Ca3 Cl2 Fe2 O4 (I4/mmm) was studied in DFT-PBEsol, where its lowest zone-center optical phonon frequency (negative if imaginary) equals 101.6 cm⁻¹.
Cd1 F3 In1 (Pm-3m) was studied in vdW-DF-cx, where its lowest zone-center optical phonon frequency (negative if imaginary) equals -74.79 cm⁻¹.
Al1 B3 N4 (P-43m) (at 16 GPa) was studied in DFT-PBEsol, where its lowest zone-center optical phonon frequency (negative if imaginary) equals 456.6 cm⁻¹, its average lattice thermal conductivity at 300 K equals 210.3 W/m·K and its directionally averaged lattice thermal conductivity at 300 K without isotope scattering equals 223.2 W/m·K.
β-Sn (I41/amd) (-1% biaxial strain in the (110) plane) was studied in DFT-r2SCAN, where its lowest zone-center optical phonon frequency (negative if imaginary) equals 48.10 cm⁻¹, its electron-phonon mass enhancement parameter λ equals 0.738 and its conduction-electron mean free path at 300 K equals 9.279 nm. In the lab, unstrained Sn (I41/amd) shows an electron–phonon coupling constant of 0.6 (by McMillan's formula).
Within DFT-PBEsol, In7P3AsSb3 (R3m) (remark: metallic, and in good metals electrons carry most of the heat; the lattice part leaves out scattering by electrons, so may be too high) is found to have a lowest zone-center optical phonon frequency (negative if imaginary) of 21.78 cm⁻¹, an average lattice thermal conductivity at 300 K of 7.082 W/m·K, a κ_L perpendicular to c at 300 K of 8.000 W/m·K, a c-axis κ_lat at 300 K of 5.247 W/m·K and a directionally averaged lattice thermal conductivity at 300 K without isotope scattering of 7.104 W/m·K.
Within DFT-r2SCAN, Na1 P1 Pt1 S4 (I4/mcm) (at 1 GPa) is found to have a lowest zone-center optical phonon frequency (negative if imaginary) of 59.82 cm⁻¹, an ε_∞ (isotropic average) of 5.210 and a static refractive index n(0) averaged over directions of 2.283.
HfMoCN (Pmn21) was studied in PET-MAD-S 1.6 (machine-learned potential), where its lowest zone-center optical phonon frequency (negative if imaginary) equals 101.0 cm⁻¹.
Within DFT-HSE06, Ag1 Ba2 Ga1 (R3m) is found to have a lowest zone-center optical phonon frequency (negative if imaginary) of 54.58 cm⁻¹.
Ba2 Ni1 Rh1 (R3m) was studied in DFT-PBEsol, where its lowest zone-center optical phonon frequency (negative if imaginary) equals 50.96 cm⁻¹.
Within SevenNet-l3i5+D3(BJ) (machine-learned potential), CaCdAs (C2/m) is found to have a lowest zone-center optical phonon frequency (negative if imaginary) of 62.14 cm⁻¹.
Within HSE12s, Ag2 Ga1 S4 Sc1 (I-4) is found to have a lowest zone-center optical phonon frequency (negative if imaginary) of 40.89 cm⁻¹.
Within DFT-PBEsol, La1 Sc1 Se2 (P4/mmm) is found to have a lowest zone-center optical phonon frequency (negative if imaginary) of 66.96 cm⁻¹.
Within DFT-PBEsol, Al3 As1 N2 (P3m1) (on the lattice of Ga3N2As) is found to have a lowest zone-center optical phonon frequency (negative if imaginary) of 40.08 cm⁻¹.
Within PET-OMat-S (machine-learned potential), Co1 Ni2 Pd1 (R3m) (+2.4% biaxial strain in the (0001) plane) is found to have a lowest zone-center optical phonon frequency (negative if imaginary) of 79.16 cm⁻¹.
Within DFT-HSE06, C2 P1 Ti3 (P6₃/mmc) is found to have a lowest zone-center optical phonon frequency (negative if imaginary) of 122.8 cm⁻¹.
AlSbO4 (P21/c) was studied in DFT-r2SCAN, where its lowest zone-center optical phonon frequency (negative if imaginary) equals 154.4 cm⁻¹, its ε_∞ (isotropic average) equals 3.666 and its static refractive index n(0) averaged over directions equals 1.915.